Simulation summary

At the GGA-PBEsol level, orthorhombic In2Au4SbBi in Cmme shows a volume of the conventional unit cell of 735.3 Å³ and a number of formula units Z of 4. According to mBEEF, tetragonal WPt6Ga in P4/mmm has a volume of the conventional unit cell (Z = 1) of 117.1 Å³. According to HSE06 hybrid DFT, orthorhombic ScPt2Ge in Cmcm has a volume of the conventional unit cell of 264.8 Å³, a number of atoms in the cell of 16 and a volume per atom of 16.55 Å³. According to r2SCAN meta-GGA, orthorhombic PtCu2Au in Cmmm has a volume of the conventional unit cell (8 atoms) of 111.4 Å³. According to GGA-PBEsol, cubic PbTaO3 in Pm-3m has a volume of the conventional unit cell of 65.90 Å³ and a number of formula units Z of 1. At the SevenNet-0 (machine-learned potential) level, hafnon (HfSiO4) shows a volume of the conventional unit cell (24 atoms) of 263.6 Å³. According to BEEF-vdW, PdCrO2 delafossite has a volume of the conventional unit cell (hexagonal axes) of 140.3 Å³ and a number of atoms in the cell of 12. At the r²SCAN+rVV10 level, Cs2AgBSe4 in P-1 shows a volume of the conventional unit cell of 502.2 Å³ and a number of formula units Z of 2. According to MS0, trigonal WMo3N4 in P3m1 has a volume of the conventional unit cell of 93.34 Å³ and a number of formula units Z of 1. According to WC, hexagonal NaNbO2 in P63/mmc has a volume of the conventional unit cell of 88.89 Å³ and a number of atoms in the cell of 8. According to HSEsol, triclinic Ag8Cd15Ga8SnS32 in P1 has a volume of the conventional unit cell of 1468 Å³, a number of atoms in the cell of 64 and a volume per atom of 22.93 Å³. At the r²SCAN+rVV10 level, K2GeSe3 in P-1 shows a volume of the conventional unit cell of 368.6 Å³ and a number of formula units Z of 2.